LaRh2Cu4 (I4/mmm) | r2SCAN + SOC | orbital moment μ_L of La for spins parallel to the a axis -0.001 Bohr magnetons